Calculated properties

We ran r²SCAN + spin-orbit coupling on MoCoNi4 in C2/m and found that its orbital moments (spins along b, Mo) is -0.003 μB and its orbital moments (spins along b, Co) is 0.064 μB. We ran r²SCAN + spin-orbit coupling on InCrTe2 in P-3m1 and found that its orbital moments (spins along c, Te) is 0.010 μB.